## Sn2Pt4Ca [P4_2/mnm]
r²SCAN results
plasma frequency: 3.80 eV
vF,rms: 5.26 ×10⁵ m/s
electrical resistivity times electron MFP: 19.5 ×10⁻¹⁶ Ω m²
plasma frequency along the direction where it is lowest: 2.94 eV
highest plasma frequency ωp in any direction: 5.10 eV
electrical resistivity times electron mean free path (ρ·λ) for transport along the best axis: 11.5 ×10⁻¹⁶ Ω m²